Computed values

- SnBe2GeP4 (I-4): r²SCAN bulk modulus B 84 GPa